Simulation summary

* BaYCuTe2Se [Cmcm], interstitial H, in the growth that favours it most: r²SCAN+rVV10 with HSE06 band edges defect formation energy with EF halfway between the VBM and CBM 1.92 eV
* CaMg(AsO4)F [C2/c], S on F's site, in the growth that favours it most: r²SCAN with HSE06 band edges (remark: further charges may be stable) defect formation energy with EF halfway between the VBM and CBM 4.17 eV
* Mg2SiSe4 [Pnma], Co on Mg's site, site 4a at 0 0 0, in the growth that favours it most: r²SCAN with HSE06 band edges defect formation energy with EF halfway between the VBM and CBM 0.32 eV
* ZnBa2O3 [C2/c, monoclinic], N dopant on an O site, crystallographic site 4e at (0, 0.41, 0.25), synthesis conditions most favoring the defect: r²SCAN with HSE06 band edges defect formation energy with EF halfway between the VBM and CBM 2.08 eV
* PbIBr [Pnma, orthorhombic], Te dopant on an I site, in the growth limit that most favours this defect: r²SCAN+rVV10 with HSE06 band edges (remark: further charges may be stable) defect formation energy with EF halfway between the VBM and CBM 0.85 eV
* SrK2P4O12 [I-4, tetragonal], Tm dopant on a Sr site, in the growth limit that most favours this defect: r²SCAN with HSE06 band edges (remark: further charges may be stable) defect formation energy with EF halfway between the VBM and CBM 0.05 eV
* Ag2CdSiTe4 [I-42m], interstitial H, in the growth that favours it most: r²SCAN+rVV10 with HSE06 band edges defect formation energy with EF halfway between the VBM and CBM 1.54 eV
* Ag2O3 [Fdd2, orthorhombic], native O interstitial, chemical potential limit: equilibrium with host decomposition phases: r²SCAN with HSE06 band edges (remark: further charges may be stable) defect formation energy with EF halfway between the VBM and CBM 1.18 eV